First-principles data

I4/mcm CoSn2(110) on C2/c Y2SiO5(20-1) was studied in r2SCAN+rVV10, where its shortest distance across equals 2.28 Å and its interface dipole equals 1.40 eV.